r²SCAN+rVV10 gives NiTa2Se5 in C2/c a density of 7.64 g/cm³, an energy above competing phases of -26 meV/atom, a cohesive energy of 5.22 eV/atom and a states at Fermi level of 0.07 per eV per atom.

r²SCAN+rVV10 gives hexagonal H3 K1 Mn1 in P63/mmc a density of 2.49 g/cm³ and a cohesive energy of 2.48 eV/atom.

r²SCAN+rVV10 gives BaAlGeH in P3m1 a density of 4.65 g/cm³, an energy above competing phases of -94 meV/atom and a cohesive energy of 3.75 eV/atom.

r²SCAN predicts that hexagonal Co1 In2 Zr6 in P-62m has a density of 7.15 g/cm³, an energy above competing phases of 23 meV/atom, a cohesive energy of 5.15 eV/atom and a states at Fermi level of 0.84 per eV per atom.

r²SCAN+rVV10 predicts that tetragonal Br1 F4 Rb1 in I4/mcm has a density of 3.53 g/cm³, an energy above competing phases of -61 meV/atom and a cohesive energy of 2.75 eV/atom.

r²SCAN+rVV10 gives orthorhombic Cl1 N1 S1 in Immm a density of 1.89 g/cm³, an energy above competing phases of 639 meV/atom and a cohesive energy of 2.62 eV/atom. Experimentally, Cl1 N1 S1 (phase not stated) has a density of 2.09 g/cm³.

PBE predicts that Y2CoGe2 in C2/m has a density of 6.38 g/cm³, an energy above competing phases of 0 meV/atom, a cohesive energy of 4.94 eV/atom and a states at Fermi level of 0.63 per eV per atom.

r²SCAN+rVV10 gives tetragonal Cu1 F1 Ra1 S1 in P4/nmm a density of 7.11 g/cm³, an energy above competing phases of 6 meV/atom and a cohesive energy of 4.66 eV/atom.